Calculated properties

[TM] monoclinic TaVSi₂ (space group P2/m): unit-cell volume = 56.27 Å³, number of atoms in the cell = 4, volume per atom = 14.07 Å³
[DFT (r2SCAN)] tetragonal BaMg₄Ge₂ (space group P4₂/mnm): unit-cell volume (Z = 2) = 338.9 Å³